Dy5Au2Sb (I4/mcm)
functional: r²SCAN
shear modulus μ: 27.9 GPa
tensile modulus: 74.0 GPa
Poisson coefficient: 0.33
crystal density: 10.5 g cm⁻³
B: 71.0 GPa
AU: 0.63